Simulation summary

* Ba2ThF8 (No. 139): r2SCAN volume of the conventional unit cell (Z = 2) 452.3 Å³
* Be3ZnO3Se (No. 6): AM05 volume of the conventional unit cell 87.55 Å³, number of atoms in the cell 8, volume per atom 10.94 Å³
* SrPd2Be2 (No. 70): PBE volume of the conventional unit cell 717.2 Å³, number of formula units Z 8
* CaPd4O8 (R-3m): r2SCAN volume of the conventional unit cell (hexagonal axes) 551.3 Å³, number of atoms in the cell 39
* LaY2RhPd2Sn3 (Amm2): r2SCAN volume of the conventional unit cell (Z = 2) 400.3 Å³
* TiNiGeSi (No. 31): LDA volume of the conventional unit cell 105.4 Å³, number of formula units Z 2, volume per atom 13.18 Å³
* Li2MnO2 (No. 164): r2SCAN volume of the conventional unit cell (Z = 1) 45.40 Å³
* TaWRu (No. 38): r²SCAN+SOC volume of the conventional unit cell (12 atoms) 190.1 Å³
* CHN5O3 (No. 9): r²SCAN+rVV10 volume of the conventional unit cell (Z = 4) 423.6 Å³
* SnO (Pmn21): CHGNet 0.3.0+D3(BJ) (machine-learned potential) volume of the conventional unit cell (4 atoms) 74.58 Å³, volume per atom 18.65 Å³
* AuSbO2 (R-3m): PBEsol volume of the conventional unit cell (hexagonal axes) 206.1 Å³, number of atoms in the cell 12
* Mg2CdZn3S3Se3 (No. 157): r²SCAN+rVV10 volume of the conventional unit cell 274.1 Å³, number of atoms in the cell 12
* Ra2CaMoO6 (No. 225): HSE06 volume of the conventional unit cell (Z = 4) 607.2 Å³
* Li2FeO4 (No. 63): PBEsol (remark: not the ground state) volume of the conventional unit cell 293.9 Å³, number of atoms in the cell 28
* TiS (No. 187): MACE-MPA-0 (machine-learned potential) volume of the conventional unit cell (2 atoms) 29.93 Å³
* Ca7AgV8O16 (No. 5): r2SCAN volume of the conventional unit cell (Z = 2) 731.5 Å³, volume per atom 11.43 Å³
* LiNO3 (R3m): rVV10 volume of the conventional unit cell (hexagonal axes) 163.5 Å³, number of formula units Z 3, volume per atom 10.90 Å³
* MgNb2Co3Sb3 (No. 44): r2SCAN volume of the conventional unit cell 314.3 Å³, number of atoms in the cell 18, volume per atom 17.46 Å³
* Ca2CoPtN (P4/mmm): PBEsol volume of the conventional unit cell (Z = 1) 83.94 Å³, volume per atom 16.79 Å³
* Ag2ZnO2 (No. 72): SevenNet-0 (machine-learned potential) volume of the conventional unit cell 380.7 Å³, number of formula units Z 4
* CaSrTi2O6 (No. 38): PBEsol volume of the conventional unit cell 233.6 Å³, number of formula units Z 2
* Hf2Te3SCl4 (Cm): HSE06+D3 volume of the conventional unit cell 551.7 Å³, number of atoms in the cell 20
* Ca2VGeO6 (No. 123): CHGNet 0.3.0 (machine-learned potential) volume of the conventional unit cell (Z = 1) 111.6 Å³
* Pd5TlS (No. 123): r2SCAN volume of the conventional unit cell (7 atoms) 112.9 Å³